{"compound": "intermetallic YMgPd4Ga2", "space_group": "R-3m, No. 166", "method": "DFT (r2SCAN)", "wavelength (dip in reflectance) [nm]": 470, "reflectance (dip in reflectance) [%]": 35}